Calculated properties

compound; space group; functional; magnetic moment [μB/formula unit]
trigonal In₅BiSe; #150; r2SCAN+rVV10; 0.00